DFT results

We ran LDA on AlIr3 in I4/mcm (under 5 GPa pressure) and found that its density of states within about 0.2 eV of the Fermi energy is 0.792 states/eV per atom. When an I-for-Se substitution (I_Se) in ternary skutterudite Rh2Ge3Se3 in R-3 (18f site, fractional coordinates 0.02, 0.19, 0.33) is calculated with HSE06 (remark: further charges may be stable), the E(1+/0) - E_VBM is 0.93 eV and the E_CBM - E(1+/0) is 0.04 eV. We ran r2SCAN with HSE06 band edges on Co on Sr's site in SrAu2O4 in I41/a and found that its zero-phonon line energy E_ZPL for capture of an electron by the defect with charge +1 is 2.40 eV, its Franck–Condon shift for electron capture at charge +1 is 0.23 eV, its avg. phonon energy (e⁻ capture at q = +1) is 51 meV, its lower bound on the Huang–Rhys factor S for electron capture in charge state +1 is 4.5, its classical electron capture barrier for charge state +1 is 5.03 eV and its photoluminescence peak energy for radiative recombination of a conduction-band electron with the defect in charge state +1 is 2.17 eV. We ran r2SCAN on GaTlLi2Te4 in I-4 (remark: without LO-TO splitting) and found that its highest-frequency Γ mode without LO–TO splitting is 329 1/cm. When Mg9HgAl4Se16 in C2 is calculated with derived from HSE06, and from the study of doping limits (r2SCAN, against HSE06's band edges), the width of the Fermi-level window between the doping limits is 0.64 eV. When a Zr11CeO24(001) slab in P1 is calculated with r2SCAN (remark: with the H2O split), the cation-site H2O adsorption energy is -1.43 eV and the ΔΔE_ads(H2O − NH3) at a metal/metalloid ion site is -0.30 eV. When Ti3HfCN2 in P1 (-1.6% [100] uniaxial strain) is calculated with r2SCAN, the density of states within about 0.4 eV of the Fermi energy is 0.329 states/eV per atom, the strain energy is 3.122 meV/atom and the σ (uniaxial, tension positive) is -5.458 GPa. We ran r2SCAN+U on InCrBF6 in P1 and found that its electron DOS mass m_de is 3.2 m₀, its effective conduction band density of states (300 K) is 1.4e+20 cm⁻³, its energy distance to the next-lowest conduction band with the same spin orientation is 1.28 eV, its ΔE from CBM to opposite-spin CBM is 0.76 eV, its effective mass (holes) is 7.0 m₀ and its hole DOS effective mass is 11 m₀. When S on Cd's site in Cd3SeS2 in Fdd2 (site 16b at 0.01 0.08 0.5) is calculated with r2SCAN+rVV10 with HSE06 band edges, the E(1-/2-) - E_VBM is 1.75 eV and the E_CBM - E(1-/2-) is 0.15 eV. When VO2 in I4/m is calculated with r2SCAN+U, the V magnetic moment is 0.80 μ_B. We ran r2SCAN with HSE06 band edges on a Mg-for-Y substitution (Mg_Y) in WYN3 in P2_1/m and found that its E(3+/1-) - E_VBM is 0.59 eV and its E_CBM - E(3+/1-) is 1.80 eV. We ran r2SCAN+rVV10 on CaAg3Cl6 in P-1 and found that its enthalpy of formation is -1.2 eV per atom. We ran r2SCAN on ScRh3B in Pm-3m and found that its CIELAB lightness L* is 80, its CIELAB red-green coordinate a* is -2, its b* coordinate in CIELAB colour space is -6 and its chroma in the CIE L*a*b* colour space is 6. When HfCo3Al2 in P-3m1 is calculated with r2SCAN, the enthalpy of formation is -0.5 eV per atom. We ran SCAN0 on GaInCdSe2Te2 in C2 and found that its calculated VBM–CBM gap is 2.6 eV. When NiZrGe in Pnma is calculated with HSE06 + SOC, the intrinsic Seebeck coefficient at room temperature is -17 μV/K, the intrinsic Seebeck coefficient at 600 K is -30 μV/K and the intrinsic Seebeck coefficient at 900 K is -38 μV/K. We ran r2SCAN on Cu3PSe3S in Cm and found that its magnetic moment is 0.0 Bohr magnetons per atom. When Pt3Pd7 in C2/m is calculated with r2SCAN + SOC, the κ (magnetic hardness) is 6.62, the theoretical maximum energy product is 16 kJ/m³ and the spin magnetization is 0.29 T. When Zn2SrAs2 in P-3m1 is calculated with r2SCAN, the static dielectric constant ε_0 is 18. We ran LDA on Sr2GeO4 in I4/mmm (under biaxial strain of +1% in the (001) plane) and found that its calculated E_g^dir is 3.115 eV. We ran r2SCAN+rVV10 on GaY6Te5 in C2/m and found that its intraband plasma frequency is 3.62 eV, its rms Fermi velocity ⟨v_F²⟩^(1/2) is 5.87 ×10⁵ m/s, its ρλ is 22.8 ×10⁻¹⁶ Ω m², its lowest free-carrier plasma energy is 3.51 eV, its largest principal value of ω_p is 3.77 eV and its best-axis ρλ is 20.4 ×10⁻¹⁶ Ω m². We ran r2SCAN on Li2TeO4 in P4122 (at 300 K) and found that its frequency below which phonons contribute 50% of κ_L is 52 1/cm and its frequency below which phonons contribute 90% of κ_L is 109 1/cm. When RuNiAgF6 in P-31c is calculated with r2SCAN+U, the one-dimensional r.m.s. amplitude of vibration of silver atoms at 298 K is 0.123 Å, the one-dimensional r.m.s. amplitude of vibration of nickel atoms at 298 K is 0.111 Å, the one-dimensional r.m.s. amplitude of vibration of ruthenium atoms at 298 K is 0.105 Å and the one-dimensional r.m.s. amplitude of vibration of fluorine atoms at 298 K is 0.139 Å. We ran r2SCAN+rVV10 on RbKAs2P in Fmmm and found that its magnitude of C_Q(K) is 1.65 MHz, its highest zero-field quadrupole resonance frequency of the K nuclei is 0.824 MHz, its electric field gradient (EFG) V_zz at arsenic nuclei is -19.6 ×10²¹ V/m², its arsenic electric field gradient (EFG) asymmetry parameter is 0.65, its magnitude of C_Q(As) is 147 MHz and its highest zero-field quadrupole resonance frequency of the As nuclei is 78.5 MHz. We ran r2SCAN on a Ni2ZrSi2(103) slab in I4/mmm (spin polarization neglected) and found that its γ_surf is 1.8 J/m2. We ran r2SCAN on Sc6BiSe2S3 in C2/m and found that its mean atomic volume is 20 A^3/atom. When a neutral missing Cu atom (v_Cu) (4-fold site) in ZnCu5O8 in F-43m (28-site supercell) is calculated with r2SCAN+D4, the density of states within about 0.4 eV of the Fermi energy is 0.396 states/eV per atom, the degree of spin polarisation around E_F is 80.96 %, the net μ_spin per cell is 13 μ_B and the largest local spin magnetic moment μ_spin is 0.936 μ_B. We ran r2SCAN on Zn17ScY in R3m and found that its bare intraband plasma frequency ħω_p is 4.32 eV, its lowest of the three principal unscreened plasma energies is 4.26 eV, its lowest plasmon frequency is 12.60 eV, its total solar absorptance of an opaque surface is 36 %, its luminous transmittance of a 10 nm thick film is 14 % and its spectral extent of optical hyperbolicity is 0.00 eV. When interstitial H in Si2Se in Cmcm (in the growth that favours it most) is calculated with r2SCAN+rVV10 with HSE06 band edges, the defect formation energy at mid-gap is 1.66 eV. We ran HSE06+BSE on CBrN in Pmmn (at 6 GPa) and found that its exciton binding energy (lowest direct state) is 1.333 eV, its E_opt (first bright exciton) is 4.870 eV and its real part of the complex refractive index at 589 nm with excitonic effects is 2.029. We ran r2SCAN on Ga4Au3La in P4/mmm and found that its electron occupation of the 5d subshell per lanthanum atom is 2.1, its barycentre of the filled part of the La 5d band referenced to the Fermi energy is -2.57 eV, its electron occupation of the 4f subshell per lanthanum atom is 0.2, its barycentre of the filled part of the La 4f band referenced to the Fermi energy is -1.73 eV, its electron occupation of the 5d subshell per gold atom is 9.5 and its barycentre of the filled part of the Au 5d band referenced to the Fermi energy is -5.41 eV. We ran PBEsol on Pt2B in P6_3/mmc and found that its density of states within about 0.4 eV of the Fermi energy is 0.511 states/eV per atom.